Calculated properties

| Compound | Space group | Case | Theory | Remark | Result |
|---|---|---|---|---|---|
| wurtzite AlN | - | Zn–Be defect pair (Zn(Al)–Be(Al)) | r2SCAN | - | lowest calculated energy vs. the NN pair (charge -2, separation 4.37 Å) -0.17 eV |
| rutile SnO2 | - | Ta–Ga defect pair (Ta(Sn)–Ga(Sn)) | r2SCAN | - | lowest calculated energy vs. the NN pair (charge 0, separation 4.76 Å) 0.24 eV |
| zincblende SiGe | - | Sn–B defect pair (Sn(Ge)–B(Ge)), an ordered alloy | r2SCAN | B_Ge–Sn_Ge(-1) can rearrange into a lower defect | lowest calculated energy vs. the NN pair (charge -1, separation 5.55 Å) 0.04 eV |
| bixbyite In2O3 | Ia-3 | F–F defect pair (F(O)–F(O)) | r2SCAN | - | lowest calculated energy vs. the NN pair (charge +2, separation 4.13 Å) 0.12 eV; lowest calculated energy vs. the NN pair (charge +2, separation 4.33 Å) 0.04 eV; lowest calculated energy vs. the NN pair (charge +2, separation 4.37 Å) 0.07 eV; lowest calculated energy vs. the NN pair (charge +2, separation 4.5 Å) -0.03 eV; lowest calculated energy vs. the NN pair (charge +2, separation 4.54 Å) -0.04 eV; lowest calculated energy vs. the NN pair (charge +2, separation 4.64 Å) -0.10 eV |
| c-Si | - | Se–Ge defect pair (Se(Si)–Ge(Si)) | r2SCAN | - | lowest calculated energy vs. the NN pair (charge +2, separation 3.85 Å) 0.07 eV; lowest calculated energy vs. the NN pair (charge +2, separation 4.52 Å) 0.07 eV; lowest calculated energy vs. the NN pair (charge +2, separation 5.45 Å) 0.07 eV |
| zinc-blende GaAs | F-43m | B on Ga's site next to S on As's site | r2SCAN | - | lowest calculated energy vs. the NN pair (charge +1, separation 4.7 Å) -0.36 eV |
| alpha-Al2O3 | R-3c | Mg–Hf defect pair (Mg(Al)–Hf(Al)) | r2SCAN | - | lowest calculated energy vs. the NN pair (charge 0, separation 3.85 Å) 0.18 eV |
| baddeleyite-type HfO2 | - | vacancy–Y defect pair (Va(O)–Y(Hf)) | r2SCAN | - | lowest calculated energy vs. the NN pair (charge +1, separation 3.57 Å) 0.30 eV; lowest calculated energy vs. the NN pair (charge +1, separation 3.73 Å) 0.45 eV; lowest calculated energy vs. the NN pair (charge +1, separation 3.92 Å) 0.36 eV; lowest calculated energy vs. the NN pair (charge +1, separation 4.28 Å) 0.45 eV; lowest calculated energy vs. the NN pair (charge +1, separation 4.52 Å) 0.40 eV; lowest calculated energy vs. the NN pair (charge +1, separation 4.77 Å) 0.37 eV |
| MgO | Fm-3m | vacancy–N defect pair (Va(Mg)–N(O)) | r2SCAN | N_O–v_Mg can rearrange into a lower defect | lowest calculated energy vs. the NN pair (charge -3, separation 3.64 Å) -0.94 eV; lowest calculated energy vs. the NN pair (charge -3, separation 4.7 Å) -0.98 eV |